Calculated properties

DFT (PBEsol) run on Ni-Cu-Al compound Ni2Cu3Al3 (space group P-6m2) finished: unit cell volume (8 atoms) = 103.3 Å³, volume per atom = 12.91 Å³
r2SCAN meta-GGA run on TlYSe2 (space group R-3m) finished: volume of the conventional unit cell (hexagonal axes, Z = 3) = 349.8 Å³